{"formula": "triclinic B2 Fe1 Ge1 O6", "sg": "P-1", "xc": "r2SCAN+U", "Néel transition temperature [K]": 2.7, "magnetic transition temperature (MFA) [K]": 3.6, "paramagnetic Curie–Weiss temperature [K]": -1.8, "magnon bandwidth W [meV]": 0.62, "maximum magnon velocity [km s⁻¹]": 0.21, "lowest magnon velocity [km s⁻¹]": 0.13}
{"formula": "rhombohedral Pt2 Se1 Te2", "sg": "R-3m", "xc": "r2SCAN+rVV10", "N(E_F) including spin-orbit coupling [per eV per atom]": 0.27}